Calculated properties

Na2LiRhCl6 in R3 was studied in r2SCAN, where its energy separation between the two highest valence bands equals 0.00 eV.
Pb2Ti4O9F2 in C2/m, no. 12 was studied in r2SCAN, where its energy separation between the two highest valence bands equals 0.22 eV.
Mg2CdZn2Se5 in Imm2, no. 44 was studied in r2SCAN+rVV10, where its energy separation between the two highest valence bands equals 0.10 eV.
Within r2SCAN+rVV10, Ca5Si2Te2 in Cmce is found to have an energy separation between the two highest valence bands of 0.00 eV.
C11H16N2O2S in P-1, no. 2 was studied in r2SCAN+rVV10, where its energy separation between the two highest valence bands equals 0.13 eV.
Within r2SCAN+rVV10, ZnCl2 in I-42d is found to have an energy separation between the two highest valence bands of 0.00 eV.
Li4GeS4 in Pnma was studied in r2SCAN, where its energy separation between the two highest valence bands equals 0.00 eV.
beta-magnesium molybdate was studied in r2SCAN, where its energy separation between the two highest valence bands equals 0.01 eV.
C20H26Cl4F2N8P4 in P-1, no. 2 was studied in r2SCAN+rVV10, where its energy separation between the two highest valence bands equals 0.00 eV.
ZrV(PO4)3 in R3c was studied in r2SCAN, where its energy separation between the two highest valence bands equals 0.00 eV.
Ra2LuAsO6 in Fm-3m, no. 225 was studied in r2SCAN, where its energy separation between the two highest valence bands equals 0.00 eV.
Within r2SCAN, NaLi2AgS2 in Ibam, no. 72 is found to have an energy separation between the two highest valence bands of 0.28 eV.
FrMgGaF6 in Imma, no. 74 was studied in r2SCAN, where its energy separation between the two highest valence bands equals 0.00 eV.
Fr2KYBr6 in Fm-3m, no. 225 was studied in r2SCAN+rVV10, where its energy separation between the two highest valence bands equals 0.00 eV.
CsTlPbF4 in I4mm, no. 107 was studied in r2SCAN, where its energy separation between the two highest valence bands equals 1.83 eV.
Within r2SCAN, Rb2SrMgH6 in Fm-3m, no. 225 is found to have an energy separation between the two highest valence bands of 0.00 eV.
Tl2LaAcS4 in P2/m was studied in r2SCAN+rVV10, where its energy separation between the two highest valence bands equals 0.34 eV.
Within r2SCAN+rVV10, C16H15ClN4O2 in P-1 is found to have an energy separation between the two highest valence bands of 0.18 eV.
Cs3Sr2CaF9 in P-3m1, no. 164 was studied in r2SCAN, where its energy separation between the two highest valence bands equals 0.00 eV.
Within r2SCAN+rVV10, Na3PaGe2Te6 in C2/m is found to have an energy separation between the two highest valence bands of 0.23 eV.
PmAgCr2O8 in I-4m2, no. 119 was studied in r2SCAN, where its energy separation between the two highest valence bands equals 0.23 eV.
Within r2SCAN, RbInZrF6 in P-31c, no. 163 is found to have an energy separation between the two highest valence bands of 0.89 eV.
Within r2SCAN, beryllium metaphosphate (BeP2O6) in P21/c, no. 14 is found to have an energy separation between the two highest valence bands of 0.00 eV.
Within r2SCAN, HgCdGe2O6 in C2/c is found to have an energy separation between the two highest valence bands of 0.00 eV.
K2NaPaTe4 in P2/m, no. 10 was studied in r2SCAN+rVV10, where its energy separation between the two highest valence bands equals 0.03 eV.
Within r2SCAN, HfSnF6 in Fm-3m is found to have an energy separation between the two highest valence bands of 2.88 eV.
Ta3SBr6Cl in P3m1 was studied in r2SCAN+rVV10, where its energy separation between the two highest valence bands equals 0.00 eV.
Within r2SCAN+rVV10, Rb3Dy3ZrS8 in R-3m, no. 166 is found to have an energy separation between the two highest valence bands of 0.00 eV.
Within r2SCAN+rVV10, Na6MgBr6Cl2 in Fm-3m, no. 225 is found to have an energy separation between the two highest valence bands of 0.00 eV.
Rb2TbDyS4 in P2/m, no. 10 was studied in r2SCAN+rVV10, where its energy separation between the two highest valence bands equals 0.00 eV.
Na6CdF8 in Fm-3m, no. 225 was studied in r2SCAN, where its energy separation between the two highest valence bands equals 0.00 eV.
Within r2SCAN, Ac3O4I in P4/mmm is found to have an energy separation between the two highest valence bands of 0.02 eV.